DFT results

ZrTa2Nb (P4/mmm)
functional: DFT (r2SCAN)
cell volume: 77.28 Å³
number of atoms in the cell: 4
volume per atom: 19.32 Å³

NaCuCl3 (P-1)
functional: r²SCAN+rVV10
volume of the unit cell (Z = 2): 223.9 Å³

ZnTaN2 (Cmcm)
functional: DFT (r2SCAN)
unit cell volume: 1848 Å³
number of formula units Z: 36
volume per atom: 12.83 Å³

CuBeCoO3 (R3m)
functional: r²SCAN+U
conventional cell volume (hexagonal axes, 18 atoms): 158.4 Å³

Ga3As2Sb (Pm)
functional: MACE-MPA-0+D3(BJ) (machine-learned potential)
cell volume V (Z = 2): 296.0 Å³
volume per atom: 24.67 Å³

Y4NO3 (Pm-3m)
functional: AM05
unit cell volume (Z = 1): 109.9 Å³

Ag7Pb (Fm-3m)
functional: SCAN+rVV10
unit cell volume: 579.5 Å³
number of atoms in the cell: 32

CrPS3 (C2/m)
functional: r²SCAN+rVV10
cell volume V (Z = 4): 397.8 Å³

sodium sulfate-V
functional: DFT-PBE
unit cell volume (Z = 8): 740.9 Å³

MgCu2I4 (I-42m)
functional: hybrid DFT (HSE06)
unit-cell volume: 470.9 Å³
number of atoms in the cell: 14

SrSbBiO6 (P312)
functional: LAK
cell volume: 139.5 Å³
number of atoms in the cell: 9

BaSr2SnO (P4/mmm)
functional: PBE0
unit cell volume (Z = 1): 145.4 Å³

V2SiGe (P21)
functional: DFT-PBEsol
unit cell volume (8 atoms): 107.6 Å³
volume per atom: 13.44 Å³

praseodymium orthotantalate (P21/c)
functional: r²SCAN+rVV10
unit-cell volume: 319.4 Å³
number of atoms in the cell: 24

NbW2B6 (R-3m)
functional: DFT (r2SCAN)
cell volume V (hexagonal axes, Z = 3): 240.9 Å³

Ca2MgPd2 (C2/m)
functional: DFT (r2SCAN)
unit cell volume (Z = 2): 235.1 Å³

Zn2PN3 (Cmc21)
functional: DFT (r2SCAN)
unit cell volume: 250.8 Å³
number of formula units Z: 4
volume per atom: 10.45 Å³

Cr3Si-type triniobium aluminide
functional: r²SCAN+D4
unit cell volume (Z = 2): 138.6 Å³

magnesium nickel hydride (Cmmm)
functional: DFT (r2SCAN)
cell volume V (Z = 4): 255.7 Å³

NaTlGe2Cl6 (C2/c)
functional: r²SCAN+rVV10
cell volume V: 1123 Å³
number of formula units Z: 4
volume per atom: 28.07 Å³

La2MoH6 (Fm-3m)
functional: r²SCANh
volume of the conventional unit cell: 436.0 Å³
number of formula units Z: 4

TiCuSb (P63/mmc)
functional: DFT-PBEsol
cell volume: 98.06 Å³
number of formula units Z: 2
volume per atom: 16.34 Å³

beta-berlinite (aluminum phosphate)
functional: DFT (r2SCAN)
unit-cell volume (Z = 3): 255.1 Å³

SrSe3 (P-421m)
functional: DFT-PBEsol
volume of the conventional unit cell: 196.8 Å³
number of formula units Z: 2
volume per atom: 24.60 Å³